{"formula": "Sr6ZnRu2O12", "sg": "C2/m", "xc": "r²SCAN", "calculated energy gap [eV]": 1.48}
{"formula": "BaCe2CuSe5", "sg": "I4/mcm", "xc": "HSE06", "remark": "HSE06 closes the semilocal gap, though in our runs on magnetic salts it nearly always widened so narrow a gap, so its electrons may have settled in another state", "calculated energy gap [eV]": 0.00}
{"formula": "NbV3Se2S6", "sg": "Pmm2", "xc": "r2SCAN+rVV10", "calculated energy gap [eV]": 0.00}
{"formula": "TiSn2Se6", "sg": "C2/m", "xc": "HISS", "calculated energy gap [eV]": 0.74}
{"formula": "SrCoGe3", "sg": "Cmmm", "xc": "r²SCAN", "calculated energy gap [eV]": 0.00}
{"formula": "TlCd2NpO6", "sg": "R3", "xc": "r²SCAN", "calculated energy gap [eV]": 0.66}
{"formula": "Ba6N3Br2Cl", "sg": "P-3m1", "xc": "HSE06", "calculated energy gap [eV]": 1.91}
{"formula": "BaHg2Tl2", "sg": "P42/mnm", "xc": "r²SCAN", "calculated energy gap [eV]": 0.00}